DFT (r2SCAN) gives CaPb₂SrTe₄ (Imma, No. 74) a unit cell volume of 1130 Å³, a number of formula units Z of 4 and a volume per atom of 35.33 Å³.
PET-MAD-S 1.6 (machine-learned potential) gives PPt₂SnY (P4/nmm, No. 129) a unit cell volume (Z = 2) of 195.5 Å³.
r2SCAN+rVV10 gives Cs₃Ga₃S₄Te₂ (C2/c, No. 15) a unit cell volume of 1620 Å³ and a number of atoms in the cell of 48.
hybrid DFT (HSE06) predicts that H₃KO₄Ti (R3̄, No. 148) has a unit cell volume (hexagonal axes) of 739.8 Å³ and a number of atoms in the cell of 54.
DFT (PBEsol) predicts that Co₂In₃Mn (P4/mmm, No. 123) has a unit cell volume (6 atoms) of 91.13 Å³.
DFT (PBEsol) gives ORb₂ (P4₂/mnm, No. 136) a unit cell volume (Z = 2) of 178.7 Å³.
DFT (PBEsol) predicts that AlIn₂Sb₃ (C222, No. 21) has a unit cell volume (24 atoms) of 785.4 Å³.
DFT (r2SCAN) predicts that VCoGe (P42/mmc) has a unit cell volume (6 atoms) of 83.92 Å³.
MEAM (force field) predicts that CoNi (R3̄m, No. 166) has a unit cell volume (hexagonal axes) of 65.98 Å³ and a number of formula units Z of 3.
DFT (r2SCAN) gives ScTiGa2 (P4/mmm) a unit cell volume (Z = 1) of 68.72 Å³.
optPBE-vdW predicts that TiMo2Si2C5 (R3m) has a unit cell volume (hexagonal axes) of 361.1 Å³, a number of formula units Z of 3 and a volume per atom of 12.04 Å³.
PET-MAD-S 1.6+D3(BJ) (machine-learned potential) gives antifluorite Rb2S (Fm-3m) a unit cell volume of 455.6 Å³ and a number of atoms in the cell of 12.
DFT (PBEsol) gives MgGaF5 (C2/c) a unit cell volume (28 atoms) of 332.0 Å³.
DFT (r2SCAN) gives Mn2CoPt (Fm-3m) a unit cell volume of 215.2 Å³, a number of formula units Z of 4 and a volume per atom of 13.45 Å³.
PET-MAD-S 1.6 (machine-learned potential) predicts that NSnZr₂ (R3̄m, No. 166) has a unit cell volume (hexagonal axes) of 209.3 Å³, a number of formula units Z of 3 and a volume per atom of 17.44 Å³.
r2SCAN+rVV10 gives Ge₃S₂TeY₆ (C2/m, No. 12) a unit cell volume (Z = 2) of 594.2 Å³ and a volume per atom of 24.76 Å³.
DFT (PBEsol) gives CoNi₅Pd₃Pt (Pm, No. 6) a unit cell volume of 122.4 Å³ and a number of formula units Z of 1.
DFT (r2SCAN) predicts that Y2FeIr4Si3 (P-4m2) has a unit cell volume (10 atoms) of 166.0 Å³.
DFT (PBEsol) gives CoMoSi (Amm2, No. 38) a unit cell volume of 287.4 Å³ and a number of atoms in the cell of 24.
SevenNet-l3i5+D3(BJ) (machine-learned potential) predicts that AlGaO₃ (R3̄, No. 148) has a unit cell volume (hexagonal axes) of 276.6 Å³ and a number of formula units Z of 6.
DFT (PBE) predicts that Al₄Bi₂PSb (P3m1, No. 156) has a unit cell volume of 232.4 Å³ and a number of formula units Z of 1.
PET-OMat-S (machine-learned potential) gives ordered Al₂Te₀.₅S₂.₅ (Imm2, No. 44) a unit cell volume of 508.4 Å³ and a number of atoms in the cell of 20.
DFT (r2SCAN) gives Nb2Se5 (Pbam) a unit cell volume (14 atoms) of 423.8 Å³ and a volume per atom of 30.27 Å³.
DFT (r2SCAN) predicts that LiO₂Tm (Pnma, No. 62) has a unit cell volume (16 atoms) of 187.7 Å³.
DFT (PBEsol) predicts that BaIrRhO6 (P312) has a unit cell volume of 132.0 Å³ and a number of atoms in the cell of 9.
hybrid DFT (HSE06) predicts that AlZn₃ (P1̄, No. 2) has a unit cell volume of 62.73 Å³ and a number of atoms in the cell of 4.
HSE12 predicts that Hf₂SZr (Cmcm, No. 63) has a unit cell volume of 303.8 Å³ and a number of atoms in the cell of 16.
r2SCANh predicts that ordered ZnTe₀.₈S₀.₂ (Imm2, No. 44) has a unit cell volume (20 atoms) of 531.8 Å³ and a volume per atom of 26.59 Å³.
DFT (r2SCAN) gives AsCoOSc (P4/nmm, No. 129) a unit cell volume (Z = 2) of 109.6 Å³.
DFT (PBEsol) gives Ba2RuPbO6 (P4/mmm) a unit cell volume of 145.1 Å³ and a number of atoms in the cell of 10.
hybrid DFT (HSE06) predicts that Ta2Nb2Co (I4/mmm) has a unit cell volume (10 atoms) of 162.5 Å³ and a volume per atom of 16.25 Å³.
DFT (r2SCAN) predicts that B₃BeMn (P2₁/m, No. 11) has a unit cell volume (Z = 2) of 75.80 Å³.